When a (101̄0) slab of CoPd [#164] (4.6 Å film) is calculated with PBEsol+DMFT, the coefficient of the T-linear term in the electronic heat capacity is 65.02 mJ/(mol K²).
When YRu₂Si₂ [#139] is calculated with r2SCAN meta-GGA, the energy above the hull (EAH) is 0.0 meV atom⁻¹, the energy of cohesion is 6.18 eV per atom, the DOS(E_F) is 0.42 per eV per atom, the unrenormalized Sommerfeld coefficient γ_0 is 4.95 mJ/(mol K²) and the density is 6.97 g/cm³.